ordered SbOI0.5Cl0.5 (P-1) by an independent-particle absorption spectrum (r²SCAN, shifted to HSE06's gap) -> calculated optical absorption edge minus bandgap 0.00 eV
tetragonal CsAuCl3 perovskite (I4/mmm) by an independent-particle absorption spectrum (r²SCAN+rVV10, shifted to HSE06's gap) -> calculated optical absorption edge minus bandgap 0.04 eV
Ba2CdAs2 (Cmc21), gap: HSE06, wavelength: 589, thickness: 500 by an independent-particle absorption spectrum (r²SCAN+rVV10, shifted to HSE06's gap) -> calculated optical absorption edge minus bandgap 0.22 eV, n at 589 nm 3.73, birefringence Δn at 589 nm 0.258